First-principles data

* orthorhombic NbV2MoTe8 (Pmm2, no. 25): r2SCAN+rVV10 magnetic moment 0.10 μB/atom